DFT results

Formula	Symmetry	Case	Functional	Remark	Result
Ni4HfP2	#136	single sulfur impurity atom	DFT (r2SCAN)	it replaces P; with a chemical potential of -1.81 eV for the replaced atom	solution energy relative to the elemental solute -0.89 eV
InAlGa2PAs3	#6	superlattice period 3 + 3	hybrid DFT (HSE06)	-	mean separation ⟨d⟩ between aluminum and its 4 closest neighbors 2.449 Å; mean separation ⟨d⟩ between indium and its 4 closest neighbors 2.582 Å
Ba2P2O7	Pnma	-	DFT (r2SCAN)	-	high-frequency dielectric constant 2.62; lattice contribution to the static dielectric constant 5.05; optical refractive index 1.62; birefringence 0.005; reflectance in the transparent region below the gap 0.056; electronic polarizability 15.2 Å³ per formula unit
C20H18O2	#2	-	r²SCAN+rVV10	-	electron effective mass along b 19 mₑ